Within r2SCAN, PrB4 (P4/mbm) is found to have a ρλ figure of merit along the worst transport axis of 49.0 ×10⁻¹⁶ Ω m².

Within r²SCAN+rVV10, monoclinic AsLa4P2Te (P2/m, #10) is found to have an unscreened intraband plasma energy of 3.22 eV, a smallest principal Drude plasma energy ħω_p of 3.13 eV, a first (lowest) plasmon energy of 0.99 eV, a width of the transparent region above the plasmon frequency of 0.28 eV, an opaque-surface solar absorptance α_sol of 67 % and a daylight transmittance of a 10 nm film of 51 %.

Within r2SCAN, hexagonal Rb2CmF6 (P-62m, #189) is found to have an average Bader charge of Rb of 0.91 e, an average Bader charge of Cm of 2.67 e and an average Bader charge of F of -0.75 e.

Within r2SCAN, orthorhombic Ga4IrPdSr2 (Amm2, #38) is found to have a position of the reflectivity dip of 430 nm and a reflectivity at the dip wavelength of 37 %.

Within r²SCAN+U, tetragonal Fe8MnO16Zn3 (P-4m2, #115) is found to have an ab-plane effective electron mass of 1.7 m₀.

The neutral point defect V_{Ag} (next to 7 Ag, 2 Au and 3 Pd) in monoclinic Ag4AuPd (C2/m, #12) (36-atom supercell, referenced to the pure elements) was studied in r²SCAN+rVV10+SOC (remark: doubtful: it includes the strain energy of another functional's geometry), where its formation energy equals 1.2 eV.

Within r2SCAN, tetragonal InNScY2 (P4/mmm, #123) is found to have an In 5p electron count per atom (filled states) of 2.6, a centre of gravity of the occupied In 5p states with respect to the Fermi energy of -1.95 eV, a N 2p electron count per atom (filled states) of 4.2 and a centre of gravity of the occupied N 2p states with respect to the Fermi energy of -4.16 eV.

Mo on As's site in InAsS4 (I-4) was studied in r²SCAN+rVV10 with HSE06 band edges, where its (+1/0) defect level above the top of the valence band equals 1.41 eV, its (+1/0) defect level below the bottom of the conduction band equals 1.52 eV, its (0/-1) defect level above the top of the valence band equals 2.44 eV and its (0/-1) defect level below the bottom of the conduction band equals 0.50 eV.

tetragonal GeNi7Si2 (I4/mmm, #139) was studied in r2SCAN, where its Ni 3d electron count per atom (filled states) equals 8.9, its centre of gravity of the occupied Ni 3d states with respect to the Fermi energy equals -2.27 eV, its Ge 4s electron count per atom (filled states) equals 1.5, its centre of gravity of the occupied Ge 4s states with respect to the Fermi energy equals -10.02 eV, its Ge 4p electron count per atom (filled states) equals 3.2 and its centre of gravity of the occupied Ge 4p states with respect to the Fermi energy equals -4.79 eV.

Within r2SCAN, Ca3Au7Ge4 (C2/m) is found to have an orbital-resolved DOS at EF for Ca 3d (eV⁻¹ per Ca atom) of 0.28, an orbital-resolved DOS at EF for Au 5d (eV⁻¹ per Au atom) of 0.099, an orbital-resolved DOS at EF for Ge 4s (eV⁻¹ per Ge atom) of 0.041 and an orbital-resolved DOS at EF for Ge 4p (eV⁻¹ per Ge atom) of 0.48.

tetragonal Cl2HK (I4/mcm, #140) was studied in r²SCAN+rVV10, where its computed direct gap Eg^dir equals 6.34 eV.

Within r2SCAN, hexagonal PdPtSn (P6_3/mmc, #194) is found to have an orbital-resolved DOS at EF for Pd 4d (eV⁻¹ per Pd atom) of 0.42, an orbital-resolved DOS at EF for Pt 5d (eV⁻¹ per Pt atom) of 0.26, an orbital-resolved DOS at EF for Sn 5s (eV⁻¹ per Sn atom) of 0.068 and an orbital-resolved DOS at EF for Sn 5p (eV⁻¹ per Sn atom) of 0.37.